DFT results

Al6P3AsSb2 (space group #156), +1% axial strain in the [0001] direction by HSE06 => theoretical smallest direct gap 0.829 eV
Pd2PtIn (space group #59) by r2SCAN => theoretical band gap 0.00 eV
P63mc zinc oxide (11-20)/P63/mmc sodium arsenide (0001) interface by r2SCAN+rVV10 => work of separation 1.04 J/m², shortest distance across 2.16 Å, interface dipole 1.93 eV
Nb2FeB2 (space group P4/mbm) by r2SCAN => elastic constant (C11) 416 GPa, elastic constant (C12) 137 GPa, elastic constant (C13) 176 GPa, elastic constant (C33) 421 GPa, elastic constant (C44) 218 GPa, elastic constant (C66) 185 GPa
C6H8CdClO3P (space group #15) by r2SCAN+rVV10 => mean Bader charge (Cd) 1.37 e, mean Bader charge (H) 0.13 e, mean Bader charge (C) -0.15 e, mean Bader charge (P) 3.45 e, mean Bader charge (O) -1.42 e, mean Bader charge (Cl) -0.67 e
La2Zr2O7 (space group #12), magnesium replacing lanthanum, growth conditions most conducive to defect formation by r2SCAN with HSE06 band edges => formation energy with Fermi level in mid gap 1.34 eV
Bi3SbSe6 (space group #11), hole carriers by HSE06 + SOC => Seebeck coefficient at 300 K (doping 1e+18 per cm³) 582 μV/K, Seebeck coefficient at 300 K (doping 1e+19 per cm³) 385 μV/K, Seebeck coefficient at 300 K (doping 1e+20 per cm³) 196 μV/K, Seebeck coefficient at 300 K (doping 1e+21 per cm³) 34 μV/K
La10MgCd (space group I4/mmm) by PBEsol => density of states within about 0.4 eV of the Fermi level 1.360 states/eV per atom
Na2SrO2 (space group P-3m1), (11-20) surface, 11.2 Å film by r2SCAN => surface energy 0.94 J/m²
CaMg2NAs (space group #123) by AM05 => volume 17.2 Å³ per atom
Y2HfO5 (space group Pnma) by r2SCAN => highest polar longitudinal frequency 771 cm-1
4H-SnS2 (space group P63mc), at 300 K by r2SCAN+rVV10 => median speed (heat carriers along the worst direction) 1.5 km/s, median lifetime (heat carriers along the worst direction) 57 ps
LaCu2Au10 (space group #69) by r2SCAN => theoretical band gap 0.00 eV
Li3NdSb2 (space group P-3m1) by r2SCAN => interband ε2 (3 eV) 11, interband ε2 (5 eV) 10
La3CuSiSe7 (space group #173), chromium replacing copper, growth conditions most conducive to defect formation by r2SCAN+rVV10 with HSE06 band edges => formation energy with Fermi level in mid gap 0.69 eV
Hf5C4O (space group C2/m) by r2SCAN => elastic constant (C46) -2.1 GPa